Calculated properties

When WCoPtNi in Pmmm is calculated with GGA-PBEsol, the cell volume V is 50.62 Å³ and the number of atoms in the cell is 4.
When Al20ScV2 in Fd-3m is calculated with r²SCAN, the volume of the unit cell is 2938 Å³ and the number of formula units Z is 8.
When KLiTe in P4/nmm is calculated with GGA-PBEsol, the conventional cell volume is 173.4 Å³, the number of atoms in the cell is 6 and the volume per atom is 28.90 Å³.
When Ca2SnTe3 in P-3m1 is calculated with r²SCAN, the volume of the conventional unit cell is 196.5 Å³, the number of formula units Z is 1 and the volume per atom is 32.76 Å³.
When KLaZrSnO6 in P-42c is calculated with r²SCAN, the volume of the unit cell is 271.8 Å³ and the number of atoms in the cell is 20.
When AlBa3GeSn2 in Imm2 is calculated with GGA-PBEsol, the unit cell volume is 469.6 Å³ and the number of atoms in the cell is 14.
When ordered Ga0.5Al0.5P in P3m1 is calculated with GGA-PBE, the unit cell volume is 83.50 Å³, the number of atoms in the cell is 4 and the volume per atom is 20.87 Å³.
When AuBiTe in P3m1 is calculated with r²SCAN+D4, the unit-cell volume is 80.70 Å³ and the number of atoms in the cell is 3.
We ran PBEsol+U on MoO6Ta2 in P-31m and found that its cell volume V is 106.6 Å³, its number of formula units Z is 1 and its volume per atom is 11.84 Å³.
When Ti2TaC2Si in P63mc is calculated with GGA-PBE, the cell volume V is 147.8 Å³ and the number of formula units Z is 2.
When Ag2CsGaRb2S4 in P2_1/c is calculated with r²SCAN+rVV10, the volume of the unit cell is 1225 Å³ and the number of formula units Z is 4.
We ran r²SCAN+SOC on RbKAu2SeS in Amm2 and found that its cell volume V is 364.1 Å³, its number of formula units Z is 2 and its volume per atom is 30.34 Å³.